Computed values

r2SCAN+rVV10 gives calcium antimonide (Ca2Sb) [P4/nmm] a Sb 5s orbital occupancy per atom of 1.8, a Sb 5s-band center vs. EF (occupied states) of -9.65 eV, a Sb 5p orbital occupancy per atom of 4.9 and a Sb 5p-band center vs. EF (occupied states) of -2.80 eV.